Simulation summary

Task: estimate the DFT (r2SCAN) result for CaVMnP<sub>2</sub> in I-4m2.
Answer: energy above hull 82 meV/atom, cohesive energy 4.30 eV/atom, states at Fermi level 0.39 per eV per atom, unenhanced Sommerfeld coefficient 4.60 mJ/(mol K²) and density 3.91 g/cm³

Task: estimate the DFT (r2SCAN) result for Ti<sub>6</sub>IrAu in Pm-3.
Answer: energy above hull 3 meV/atom, cohesive energy 5.33 eV/atom, states at Fermi level 0.73 per eV per atom, unenhanced Sommerfeld coefficient 13.76 mJ/(mol K²), density 8.72 g/cm³ and formation energy with spin-orbit coupling -0.520 eV/atom